r2SCAN gives M'-yttrium tantalate (P2/c) a mh* (Fröhlich model) of 2.4 m_e and an electron Fröhlich mass of 1.9 m_e.